1. Pt5Ge(023) surface (C2/m): the study of adsorption in BEEF-vdW (on RPBE's structures) spread of the adsorption energy of CO over BEEF-vdW's ensemble 0.16 eV